Q: What does r2SCAN give for the (001) surface of TbPdGa2 (Cmcm) (ending in Ga over TbPd)?
A: The Δz of surface Ga (positive away from the slab center) is -0.26 Å.

Q: What does r2SCAN+rVV10 give for the (10-1) surface of C$_{6}$H$_{12}$Ga$_{4}$O$_{18}$P$_{6}$ (No. 2) (a half layer of O termination above a half layer of H, a half layer of H, a half layer of O and CO, from the bulk band edges)?
A: The valence band maximum below the vacuum level is 9.0 eV.

Task: estimate the r2SCAN result for LiB$_{15}$ (No. 74).
Answer: optical absorption per unit volume of a small spherical particle in water between 400 and 700 nm 3.6 μm²/μm³ and optical absorption per unit volume of a small spherical particle in water between 700 and 1350 nm 0.43 μm²/μm³

Q: What does PBEsol+SOC give for CsCl-type YTl (No. 221)?
A: The energy of the highest-frequency phonon mode is 20 meV.

Task: estimate the r2SCAN+SOC result for ordered Cd$_{0.5}$Zn$_{0.5}$O (No. 33) (remark: The undoped crystal's own electrons and holes change the coefficient by 10 μV/K or more up to 10¹⁹ per cm³ at 600 K and up to 10²⁰ at 900 K, and the second set's often at heavier doping and lower temperature too. Those values, of which some even have their sign reversed, hang on the gap, and on giving electrons and holes the same relaxation time. r2SCAN usually makes a gap too narrow. HSE06 gives these bands a gap of 1.59 eV).
Answer: a-axis electrical conductivity per relaxation time σ/τ of the undoped material at 300 K 0.00025 ×10¹⁸ per Ω m s, a-axis electrical conductivity per relaxation time σ/τ of the undoped material at 600 K 0.068 ×10¹⁸ per Ω m s, a-axis electrical conductivity per relaxation time σ/τ of the undoped material at 900 K 0.53 ×10¹⁸ per Ω m s, σ$_{bb}$/τ at zero doping and T = 300 K 0.00026 ×10¹⁸ per Ω m s, σ$_{bb}$/τ at zero doping and T = 600 K 0.069 ×10¹⁸ per Ω m s and σ$_{bb}$/τ at zero doping and T = 900 K 0.54 ×10¹⁸ per Ω m s

Q: What does r2SCAN-L give for neutral interstitial Ca (Ca$_\text{i}$) in Ca$_{2}$Zn$_{7}$Al (No. 115) (30-atom host supercell)?
A: The electronic DOS in a window of about ±0.4 eV centered on the Fermi energy is 0.416 states/eV per atom.

Task: estimate the r2SCAN+rVV10 result for C$_{23}$H$_{22}$BrN$_{3}$O$_{3}$ (No. 1).
Answer: 2p-projected electron count per C site in the occupied bands 2.8, centroid of the occupied C 2p PDOS (E$_{VBM}$ = 0) -4.90 eV, 1s-projected electron count per H site in the occupied bands 0.7, centroid of the occupied H 1s PDOS (E$_{VBM}$ = 0) -5.70 eV, 2p-projected electron count per O site in the occupied bands 4.5 and centroid of the occupied O 2p PDOS (E$_{VBM}$ = 0) -3.96 eV

Task: estimate the r2SCAN+rVV10 result for Ca$_{3}$Pd$_{2}$Sb$_{4}$ (No. 12).
Answer: average Ca Bader charge 1.39 e, average Pd Bader charge -0.65 e and average Sb Bader charge -0.72 e

Task: estimate the r2SCAN with HSE06 band edges result for a missing O atom (v$_\text{O}$) in ordered Mg$_{0.25}$Cd$_{0.75}$O (No. 47) (site 1e, (x, y, z) = (0, 0.5, 0), μ limit with the lowest defect E$_{form}$) (remark: further charges may be stable).
Answer: formation energy (charge +2, Fermi level at VBM) -2.34 eV, formation energy (charge +1, Fermi level at VBM) -1.06 eV and formation energy (charge 0, Fermi level at VBM) 0.22 eV

Task: estimate the r2SCAN+rVV10 result for PbLaInCl$_{6}$ (No. 163).
Answer: in-plane (ab) hole effective mass 1.6 m0 and hole effective mass along [001] 23 m0

Task: estimate the r2SCAN result for ScNb3S6 (P6322).
Answer: energy above the convex hull 0.0 meV atom⁻¹, atomization energy per atom 5.71 eV atom⁻¹ and mass density 4.52 g/cc

Task: estimate the r2SCAN result for HfNiAl$_{3}$ (No. 62).
Answer: plasma frequency ω$_{p}$ 3.27 eV, v$_{F}$,rms 4.19 ×10⁵ m/s, ρ$_{0λ}$ product 20.3 ×10⁻¹⁶ Ω m², lowest plasma frequency ω$_{p}$ 2.52 eV, largest principal value of ω$_{p}$ 4.39 eV and product of resistivity and electron mean free path along the most favourable axis 11.6 ×10⁻¹⁶ Ω m²

Task: estimate the PET-OMat-S (machine-learned potential) result for Sr$_{2}$Zn$_{4}$Ga$_{3}$Sn (No. 115) (+2.4% (110) biaxial strain).
Answer: energy relative to the unstrained structure 6.586 meV atom⁻¹ and average in-plane normal stress (+ tensile, − compressive) 1.955 GPa

Q: What does r2SCAN and r2SCAN+rVV10 give for MoSe$_{2}$ (No. 187) (remark: signs depend on the cell's orientation)?
A: The Pockels coefficient r$_{22}$ is 0.03 pm/V.

Task: estimate the PBEsol result for MgCeSn (I4/mmm).
Answer: enthalpy of formation -0.5 eV atom⁻¹

Q: What does r2SCAN give for La$_{3}$Y$_{5}$O$_{12}$ (No. 1)?
A: The compression modulus is 134 GPa.

Q: What does r2SCAN give for La$_{6}$Mg$_{23}$Sb (No. 225)?
A: The enthalpy of formation is -0.2 eV atom⁻¹.

Task: estimate the r2SCAN result for Zr$_{2}$Cr$_{4}$Si$_{5}$ (No. 72).
Answer: average interband dielectric loss factor ε″ over the 800–2500 nm band 35

Q: What does r2SCAN give for Ti$_{3}$NiRh$_{2}$Ga$_{3}$ (No. 189)?
A: The 4s-projected electron count per Ga site in the occupied bands is 1.2, the centroid of the occupied Ga 4s PDOS (E$_{F}$ = 0) is -7.03 eV, the 4p-projected electron count per Ga site in the occupied bands is 2.5 and the centroid of the occupied Ga 4p PDOS (E$_{F}$ = 0) is -3.21 eV.

Q: What does r2SCAN shifted to the HSE06 gap give for Eu$_{3}$CmV$_{4}$O$_{16}$ (No. 21)?
A: The refractive index for 589 nm light polarised parallel to the a-axis is 2.16, the refractive index at 589 nm for light polarized along b is 2.00 and the refractive index for 589 nm light polarised parallel to the c-axis is 2.00.

Task: estimate the r2SCAN result for Nb3Te on AlGaN2(0001).
Answer: specific interface energy γ$_{i}$ 0.53 J m-2

Q: What does r2SCAN give for V4SiC2As (P-6m2)?
A: The electric field gradient V$_{zz}$ at Si is -6.26 ×10²¹ V/m², the electric field gradient asymmetry η at the silicon nucleus is 0.00, the electric field gradient V$_{zz}$ at C is 0.16 ×10²¹ V/m², the electric field gradient asymmetry η at the carbon nucleus is 0.00, the electric field gradient V$_{zz}$ at As is -10.9 ×10²¹ V/m² and the electric field gradient asymmetry η at the arsenic nucleus is 0.00.

Task: estimate the r2SCAN with HSE06 band edges result for the Si(110)/Ru$_{2}$Si interface, with Be segregated at the interface (remark: this method failed its lab check).
Answer: electron Schottky barrier 0.55 eV and hole Schottky barrier 0.57 eV

Q: What does HSE06 give for Ba$_{2}$CN$_{2}$Br$_{2}$ (No. 12) (remark: doubtful)?
A: The direction-averaged hole mass m$_{h}$ (harmonic mean) is 2.236 m0.

Experiment gives PbO (phase not stated) a formation enthalpy of -52.1 kcal/mol (298 K).
Q: What does r2SCAN+rVV10 give for PbO (No. 39)?
A: The enthalpy of formation is -1.3 eV atom⁻¹.

Q: What does r2SCAN give for Hf$_{2}$CoSi$_{2}$ (No. 12)?
A: The electronic DOS in a window of about ±0.4 eV centered on the Fermi energy is 0.557 states/eV per atom.

Task: estimate the DD-RSH-CAM result for a N-for-O substitution (N$_\text{O}$) in Li$_{6}$Ho(BO$_{3}$)$_{3}$ (No. 14) (crystallographic site 4e, x/a = 0.35, y/b = 0.69, z/c = 0.16) (remark: 4f levels left out).
Answer: (+/0) defect level above the top of the valence band 2.24 eV, (+/0) defect level below the bottom of the conduction band 6.89 eV, (0/-) defect level above the top of the valence band 4.32 eV and (0/-) defect level below the bottom of the conduction band 4.80 eV

Task: estimate the vdW-DF2 result for Cd substituting for Au (site 1 of 3) in Pd2Au5Ag (Pbam) (1 in 20).
Answer: electronic DOS in a window of about ±0.4 eV centered on the Fermi energy 0.345 states/eV per atom

Task: estimate the r2SCAN+DMFT at 600 K with a fixed double counting, paramagnetic result for LiWRu$_{2}$ (No. 225).
Answer: DMFT bandgap E$_{g}$ in the PM phase 0.0 eV, DMFT quasiparticle mass enhancement m*/m$_{b}$ 1.06 and long-time local moment from DMFT 0.00 μ_B

Task: estimate the DD-PBE0 result for ordered CdS$_{0.5}$Te$_{0.5}$ (No. 31) (under 0.5 GPa pressure).
Answer: calculated smallest valence-to-conduction band gap at the same k-point 1.290 eV

Task: estimate the r2SCAN+rVV10 result for F-43m GaP(110) with a Fm-3m TbAs(100) overlayer (remark: this method failed a lab check: work of separation).
Answer: work per unit area to separate the interface into two free surfaces 0.62 J m-2

Q: What does r2SCAN+rVV10 give for I4/mmm Sr$_{4}$As$_{2}$O(001) with a P6/mmm YSi$_{2}$(11-20) overlayer (remark: this method failed a lab check: work of separation)?
A: The work per unit area to separate the interface into two free surfaces is 0.708 J m-2.